First-principles data

## SiGe3O8 (space group Immm)
MACE-MPA-0 (machine-learned potential) results
volume of the conventional unit cell: 222.8 Å³
number of formula units Z: 2